## ScHf$_{5}$P$_{6}$ (C2/m)
r²SCAN results
plasma energy ħω_p: 5.65 eV
v$_{F}$,rms: 7.74 ×10⁵ m/s
electrical resistivity times electron MFP: 12.5 ×10⁻¹⁶ Ω m²
plasma frequency along the direction where it is lowest: 5.12 eV
highest plasma frequency ω$_{p}$ in any direction: 5.92 eV
resistivity–mean free path product along the best axis: 11.4 ×10⁻¹⁶ Ω m²

## marcasite-type RuAs$_{2}$
r²SCAN shifted to the HSE06 gap results
index of refraction along a at a wavelength of 589 nm: 5.02
n$_{b}$(589 nm): 5.36
refractive index n$_{c}$ at 589 nm: 4.66

## Ba4GeAsP3 (P-43n), random alloy
HSE06 results
theoretical energy band gap: 1.6 eV

## B$_{4}$NP$_{2}$As (P3m1)
PET-MAD-S 1.6 (machine-learned potential) results
remark: without LO-TO splitting
highest phonon wavenumber at q = 0 (without LO–TO splitting): 978 cm⁻¹

## CsNdGeI$_{6}$ (P312)
r²SCAN+rVV10 results
average electron effective mass: 2.40 m₀

## Zr$_{2}$AlC (P6$_{3}$/mmc), using the Nb$_{2}$AlC cell parameters
HSE06 results
frequency of the lowest Γ-point optical mode (negative values denote imaginary frequencies): 86.26 cm⁻¹

## Ag$_{25}$Bi$_{3}$O$_{18}$ (P-3)
r²SCAN results
effective mass of holes in the a–b plane: 8.7 m₀
m$_{h}$* (∥ c): 7.8 m₀

## YNi$_{4}$As (Cmmm)
r²SCAN results
ε$_{2}$ at 3 eV excluding the intraband (Drude) term: 8.8
ε$_{2}$ at 5 eV excluding the intraband (Drude) term: 6.3